Calculated properties

[PBEsol with spin–orbit coupling] In3SbTe2 (IST) [Immm]: Drude plasma frequency = 5.9 eV, rms Fermi velocity = 1.12 ×10⁶ m/s, N_↑(EF) + N_↓(EF) = 0.30 per eV per atom, electron–phonon mass-enhancement parameter λ = 0.41, electron-phonon coupling parameter for transport = 0.45, phonon energy ħω where cumulative λtr(ω) reaches λtr/2 = 11 meV
[r2SCAN] Ti4BN2 [Cmcm]: Drude plasma frequency = 2.9 eV, rms Fermi velocity = 0.32 ×10⁶ m/s, N_↑(EF) + N_↓(EF) = 0.34 per eV per atom, electron–phonon mass-enhancement parameter λ = 0.31, electron-phonon coupling parameter for transport = 0.34, phonon energy ħω where cumulative λtr(ω) reaches λtr/2 = 35 meV
[PBEsol with spin–orbit coupling] SrAu2Al2 [P4/nmm]: plasma frequency along the a axis = 5.1 eV, c-axis plasma frequency = 2.9 eV
[PBEsol] delafossite PdCrO2: plasma frequency per spin channel = 2.4 eV, Fermi-level DOS for each spin direction = 0.071 per eV per atom, electron–phonon coupling constant λ for each spin channel = 0.068, electron–phonon transport coupling constant λtr for carriers of either spin = 0.073
[r2SCAN] Ni3S2 (trinickel disulfide) [R32]: Drude plasma frequency = 3.2 eV, rms Fermi velocity = 0.35 ×10⁶ m/s, N_↑(EF) + N_↓(EF) = 0.41 per eV per atom, electron–phonon mass-enhancement parameter λ = 0.17, electron-phonon coupling parameter for transport = 0.17, phonon energy ħω where cumulative λtr(ω) reaches λtr/2 = 26 meV
[r2SCAN] Mg5PdAg4 [P4/mmm]: Drude plasma frequency = 8.0 eV, rms Fermi velocity = 1.20 ×10⁶ m/s, logarithmic average phonon frequency ω_log = 12 meV, α²F(ω)/ω-weighted RMS phonon energy = 18 meV, λ⟨ω²⟩ = 78 meV², median phonon energy weighted by α²F(ω)/ω = 10 meV
[r2SCAN] SrLaPt2As2 [P-3m1]: Drude plasma frequency = 3.6 eV, rms Fermi velocity = 0.76 ×10⁶ m/s, logarithmic average phonon frequency ω_log = 10 meV, α²F(ω)/ω-weighted RMS phonon energy = 14 meV, λ⟨ω²⟩ = 62 meV², median phonon energy weighted by α²F(ω)/ω = 9.4 meV
[r2SCAN] La3TiSb5 [P63/mcm]: plasma frequency along the a axis = 2.0 eV, c-axis plasma frequency = 4.5 eV